| Compound | Space group | Method | Remark | Total spin moment [μB per formula unit] |
|---|---|---|---|---|
| tetragonal Dy2Rh2CdBi2 | No. 115 | PBEsol | 4f moments left out | 0.00 |